Computed values

Ca2CuZnAl2Sb2O12 (P4_2/n) by harmonic phonons (r²SCAN, with PBEsol+U's Born charges) -> lowest Γ-point optical phonon frequency (r2SCAN, negative if imaginary) 107 1/cm, highest zone-centre mode frequency from r²SCAN, neglecting LO–TO splitting 746 1/cm, softest cell-doubling zone-boundary phonon in r2SCAN (imaginary frequencies given as negative) 88 1/cm, wavenumber of the largest imaginary mode at the r²SCAN level (written as negative, 0 if absent) 0 1/cm, upper limit of the r2SCAN phonon spectrum 775 1/cm, r²SCAN mean phonon frequency 389 1/cm
Ni3PdGe4 (P2_1/m) by r²SCAN, harmonic -> lowest Γ-point optical phonon frequency (r2SCAN, negative if imaginary) 63 1/cm, highest zone-centre mode frequency from r²SCAN, neglecting LO–TO splitting 275 1/cm, softest cell-doubling zone-boundary phonon in r2SCAN (imaginary frequencies given as negative) 36 1/cm, wavenumber of the largest imaginary mode at the r²SCAN level (written as negative, 0 if absent) 0 1/cm, upper limit of the r2SCAN phonon spectrum 275 1/cm, r²SCAN mean phonon frequency 173 1/cm
SrIn2O4 (P21/c), element: O by r²SCAN, harmonic -> lowest Γ-point optical phonon frequency (r2SCAN, negative if imaginary) 49 1/cm, highest zone-centre mode frequency from r²SCAN, neglecting LO–TO splitting 649 1/cm, softest cell-doubling zone-boundary phonon in r2SCAN (imaginary frequencies given as negative) 29 1/cm, wavenumber of the largest imaginary mode at the r²SCAN level (written as negative, 0 if absent) 0 1/cm, upper limit of the r2SCAN phonon spectrum 662 1/cm, r²SCAN mean phonon frequency 291 1/cm
LiIn2GaF6 (Fm-3m), element: Li by r²SCAN, harmonic -> lowest Γ-point optical phonon frequency (r2SCAN, negative if imaginary) 32 1/cm, highest zone-centre mode frequency from r²SCAN, neglecting LO–TO splitting 494 1/cm, softest cell-doubling zone-boundary phonon in r2SCAN (imaginary frequencies given as negative) 16 1/cm, wavenumber of the largest imaginary mode at the r²SCAN level (written as negative, 0 if absent) 0 1/cm, upper limit of the r2SCAN phonon spectrum 494 1/cm, r²SCAN mean phonon frequency 199 1/cm
ordered Mg0.2Zn0.8O (C2/m), element: O by r²SCAN, harmonic -> lowest Γ-point optical phonon frequency (r2SCAN, negative if imaginary) 127 1/cm, highest zone-centre mode frequency from r²SCAN, neglecting LO–TO splitting 530 1/cm, softest cell-doubling zone-boundary phonon in r2SCAN (imaginary frequencies given as negative) 84 1/cm, wavenumber of the largest imaginary mode at the r²SCAN level (written as negative, 0 if absent) 0 1/cm, upper limit of the r2SCAN phonon spectrum 591 1/cm, r²SCAN mean phonon frequency 295 1/cm